Computed values

Task: estimate the HSE result for monoclinic NdPO$_{4}$.
Answer: electronic permittivity 3.18, refractive index 1.78, birefringence 0.065, reflectance below the gap 0.079 and electronic polarisability 7.40 Å³ per formula unit
Measurements on it find a refractive index of 1.793 (monazite, at 589 nm, least principal value, natural mineral).

Task: estimate the HSE result for TlCr$_{3}$S$_{5}$ (space group C2/m, monoclinic).
Answer: electronic permittivity 8.71, refractive index 2.95, birefringence 0.218, reflectance below the gap 0.244 and electronic polarisability 29.7 Å³ per formula unit